Computed values

Sc₈Sn₂SeS₅ [Immm, orthorhombic] was studied in r2SCAN meta-GGA, where its unit cell volume equals 640.8 Å³ and its number of atoms in the cell equals 32.

K₃SbTe₃ [P2₁3, cubic] was studied in r²SCAN+rVV10, where its unit cell volume (28 atoms) equals 1097 Å³.

Within r²SCAN+rVV10, Cu₂AlPSe₄ [I4̄, tetragonal] is found to have a unit cell volume of 354.4 Å³, a number of atoms in the cell of 16 and a volume per atom of 22.15 Å³.

Within PET-MAD-S 1.6 (machine-learned potential), LaPtIn [P-62m] is found to have a unit cell volume of 215.0 Å³, a number of formula units Z of 3 and a volume per atom of 23.89 Å³.

Ti₃Au₂ZnGa₆ [P4/mmm, tetragonal] was studied in r²SCAN+rVV10, where its unit cell volume equals 185.0 Å³, its number of formula units Z equals 1 and its volume per atom equals 15.42 Å³.

Within r²SCAN+rVV10, Bi₂Sn₃Se₆ [R3̄m, rhombohedral] is found to have a unit cell volume (hexagonal axes, Z = 3) of 919.4 Å³.

Within r2SCAN meta-GGA, KInSn₂Ge₃ [Cmc2₁, orthorhombic] is found to have a unit cell volume of 776.4 Å³ and a number of formula units Z of 4.

Mg3Sn [Pm-3m] was studied in r2SCAN meta-GGA, where its unit cell volume equals 88.40 Å³ and its number of formula units Z equals 1.

InB₄N₅ [I4̄, tetragonal] was studied in GFN1-xTB (tight binding), where its unit cell volume equals 150.4 Å³ and its number of atoms in the cell equals 20.

1T-RhTe2 [P-3m1] was studied in vdW-DF3-opt2, where its unit cell volume (Z = 1) equals 72.09 Å³.

Within r2SCAN meta-GGA, Ti2SnB3 [P-3m1] is found to have a unit cell volume of 139.8 Å³ and a number of formula units Z of 2.

La₂RhSi [R3m, rhombohedral] was studied in r²SCAN+rVV10, where its unit cell volume (hexagonal axes) equals 349.0 Å³ and its number of atoms in the cell equals 12.

CuInS₂ [Pmn2₁, orthorhombic] was studied in r²SCAN+D3(BJ)-ATM, where its unit cell volume equals 168.6 Å³ and its number of atoms in the cell equals 8.

BaLa₄Cu₅O₁₂ [P4/m, tetragonal] was studied in r²SCAN+U, where its unit cell volume equals 290.6 Å³, its number of atoms in the cell equals 22 and its volume per atom equals 13.21 Å³.

SnSi3C4 [Cm] was studied in r2SCAN meta-GGA, where its unit cell volume equals 191.7 Å³, its number of formula units Z equals 2 and its volume per atom equals 11.98 Å³.

CrTc [Pm3̄m, cubic] was studied in r2SCAN meta-GGA, where its unit cell volume (Z = 1) equals 26.24 Å³.

Within DFT-LDA, In3Ga5As8 [Amm2] is found to have a unit cell volume of 770.7 Å³ and a number of formula units Z of 2.

Within DFT-LDA, Rb₂SBr₃I₃ [R3m, rhombohedral] is found to have a unit cell volume (hexagonal axes, 27 atoms) of 866.9 Å³.

Within r2SCAN meta-GGA, V₄Si [R3̄c, rhombohedral] is found to have a unit cell volume (hexagonal axes) of 1544 Å³ and a number of formula units Z of 24.

Bi₂PtSe₂ [P1, triclinic] was studied in r2SCAN meta-GGA, where its unit cell volume (Z = 4) equals 542.2 Å³.

Within r²SCAN+rVV10, LaTe₃ [Cmcm, orthorhombic] is found to have a unit cell volume (Z = 4) of 517.3 Å³ and a volume per atom of 32.33 Å³.

Na₄Au₃ [Cmmm, orthorhombic] was studied in MACE-MPA-0 (machine-learned potential), where its unit cell volume (Z = 2) equals 311.0 Å³.

SMoO₆ [P2₁/m, monoclinic] was studied in GGA-PBEsol, where its unit cell volume equals 205.5 Å³, its number of formula units Z equals 2 and its volume per atom equals 12.85 Å³.

Within r2SCAN meta-GGA, CuMg₂GaS₄ [I4̄2m, tetragonal] is found to have a unit cell volume (16 atoms) of 329.6 Å³.

Within r²SCAN+D3(BJ)-ATM, TiSiO₄ [P4̄2₁m, tetragonal] is found to have a unit cell volume of 108.0 Å³ and a number of formula units Z of 2.

Within rVV10, TiSe₂ [R3m, rhombohedral] is found to have a unit cell volume (hexagonal axes, 9 atoms) of 204.1 Å³.

Cu₇Se₄ [I4₁, tetragonal] was studied in r2SCAN meta-GGA, where its unit cell volume equals 778.8 Å³ and its number of formula units Z equals 4.

MgY₂Sc [P4/mmm, tetragonal] was studied in r2SCAN meta-GGA, where its unit cell volume (4 atoms) equals 114.2 Å³.

Within GGA-PBEsol, Cu₃SbTe₄ [I4̄2m, tetragonal] is found to have a unit cell volume (16 atoms) of 434.5 Å³.

Within r²SCAN+U, BaVO₃ [P6₃/mmc, hexagonal] is found to have a unit cell volume of 137.5 Å³ and a number of formula units Z of 2.

Within GGA-PBEsol, Mo₃N₂ [R3̄m, rhombohedral] is found to have a unit cell volume (hexagonal axes, Z = 3) of 165.1 Å³.

Within MACE-MPA-0 (machine-learned potential), Sr₃PbO₄ [Pm3̄m, cubic] is found to have a unit cell volume of 142.4 Å³, a number of atoms in the cell of 8 and a volume per atom of 17.80 Å³.